{"formula": "Fe2TlS2", "sg": "I4/mmm, No. 139", "case": "neutral interstitial hydrogen, 25-site supercell, all Δμ = 0 relative to the elemental phases", "xc": "BLYP", "remark": "doubtful: it includes the strain energy of another functional's geometry", "formation enthalpy [eV]": 1.33}
{"formula": "ThSi3N", "sg": "P-3m1", "case": "neutral N vacancy, N-rich", "xc": "r2SCAN", "formation enthalpy [eV]": 3.74}
{"formula": "MgSc2Sn", "sg": "P4/mmm, No. 123", "case": "neutral magnesium-on-scandium antisite defect, 32-site supercell, all Δμ = 0 relative to the elemental phases", "xc": "r2SCAN", "formation enthalpy [eV]": 0.40}
{"formula": "TaMo15", "sg": "Pm-3m, No. 221", "case": "neutral interstitial hydrogen, in the tantalum-rich limit, using a cell of 32 atoms", "xc": "vdW-DF2", "remark": "doubtful: it includes the strain energy of another functional's geometry", "formation enthalpy [eV]": 1.15}
{"formula": "Na2PbMnBr6", "sg": "R3, No. 146", "case": "neutral bromine-site vacancy (site 1 of 2), 30-site supercell, all Δμ = 0 relative to the elemental phases", "xc": "r2SCAN", "formation enthalpy [eV]": 3.50}
{"formula": "Mg5Au6Ga", "sg": "C2/m, No. 12", "case": "neutral gold-site vacancy (next to 6 Au, 2 Ga and 6 Mg), 24-site supercell, all Δμ = 0 relative to the elemental phases", "xc": "r2SCAN+rVV10", "remark": "doubtful: it includes the strain energy of another functional's geometry", "formation enthalpy [eV]": 0.87}
{"formula": "Fr3TeSe", "sg": "P-6, No. 174", "case": "neutral tellurium-on-selenium antisite defect, 30-site supercell, all Δμ = 0 relative to the elemental phases", "xc": "HSE06", "remark": "doubtful: it includes the strain energy of another functional's geometry", "formation enthalpy [eV]": 0.30}
{"formula": "AgInTeSe", "sg": "I2_12_12_1, No. 24", "case": "neutral indium-site vacancy, In-rich growth conditions", "xc": "r2SCAN+rVV10", "formation enthalpy [eV]": 2.95}